Simulation summary

r²SCAN+rVV10 with HSE06 band edges predicts that silver indium sulfide (110) grown on thallium bromide (110) has a valence band offset ΔE_v (positive if lower in the substrate) of 0.46 eV.
r2SCAN meta-GGA predicts that Ta2NbRh (space group Fm-3m) has an unscreened Drude plasma energy of 3.92 eV, a lowest plasmon energy of 11.23 eV, a percentage of solar radiation absorbed by an opaque slab of 33 %, a visible light transmission (VLT) through a 10 nm film of 8 % and an average interband contribution to Im(ε) in the 800–2500 nm range of 60.
r2SCAN meta-GGA gives the (10-10) Ti3AlC2 surface (space group P6_3/mmc) an E_surf of 2.15 J/m2.
r²SCAN+SOC predicts that electrons in Pt2CdZn (space group P4/mmm) (remark: The undoped crystal's own electrons and holes change the coefficient by 10 μV/K or more up to 10²¹ per cm³ at 300 K, up to 10²¹ at 600 K and up to 10²¹ at 900 K, and the second set's often at heavier doping and lower temperature too. Those values hang on the overlap, and on giving electrons and holes the same relaxation time) has a largest ratio of power factor to scattering time at 300 K of 0.0035 ×10¹⁰ W/(m K² s), a largest ratio of power factor to scattering time at 600 K of 0.012 ×10¹⁰ W/(m K² s) and a largest ratio of power factor to scattering time at 900 K of 0.031 ×10¹⁰ W/(m K² s).
DFT (PBEsol) predicts that the (201) surface of Ta6AlSn (space group Pm-3) has an E_surf of 2.34 J/m2.
r²SCAN+U+rVV10 predicts that Cu2MnCl5 (space group Cm) has a ⟨q_Bader⟩(Cu) of 0.87 e, a ⟨q_Bader⟩(Mn) of 1.42 e and a ⟨q_Bader⟩(Cl) of -0.63 e.
r²SCAN+rVV10 predicts that ordered SnTe0.25S0.75 (space group Pm) has a G-modulus of 20.4 GPa, an E of 50.1 GPa, a Poisson coefficient of 0.23, a mass density of 5.42 g cm⁻³, a bulk modulus under hydrostatic loading of 29.3 GPa and a universal anisotropy index (5G_V/G_R + K_V/K_R − 6) of 1.3.
r2SCAN meta-GGA gives KCu2TaSe4 (space group Ama2) a compression modulus of 23 GPa.
r2SCAN meta-GGA gives SrYMg2 (space group P4/mmm) a lightness in the CIE L*a*b* color space of 74, a CIELAB a* of 6, a CIE b* of -3 and a C*_ab of 7.
r²SCAN+rVV10 predicts that Ba2LaGaSe5 (space group Cmc2_1) has a formation energy from the elements of -1.94 eV/atom.
r2SCAN meta-GGA gives K2Pd2NpS4 (space group C2/m) an EFG V_zz (K) of -1.18 ×10²¹ V/m², a quadrupole asymmetry parameter for potassium of 0.47, a magnitude of C_Q(K) of 1.72 MHz and a highest pure quadrupole resonance frequency of potassium of 0.891 MHz.
EAM (force field) gives Ti4FeCu3 (space group P4/mmm) a Voigt–Reuss–Hill shear modulus of 40.73 GPa, a VRH-averaged elastic modulus E of 109.8 GPa, a C11 of 136.9 GPa, a C12 of 112.3 GPa, a C13 of 112.8 GPa and a C33 of 136.2 GPa.
r2SCAN meta-GGA gives Ti3Sn2O10 (space group Cmm2) a m_h* (∥ a) of 1.6 m_0, an effective hole mass parallel to b of 1.6 m_0 and a m_h* along c of 3.5 m_0.
r2SCAN meta-GGA gives Mg2PtZn6 (space group P-3m1) a formation energy from the elements of -0.25 eV/atom.
r2SCAN meta-GGA gives FeAlSi (space group I4mm) a plasma energy ħω_p of 3.17 eV, an rms electron group velocity at E_F of 4.93 ×10⁵ m/s, a ρ·λ of 28.0 ×10⁻¹⁶ Ω m², a plasma frequency along the direction where it is lowest of 1.47 eV, a ħω_p (max) of 3.74 eV and a ρλ product along the best axis of 20.7 ×10⁻¹⁶ Ω m².
r2SCAN meta-GGA predicts that TiGeO4 (space group Cmmm) has a formation energy from the elements of -2.56 eV/atom.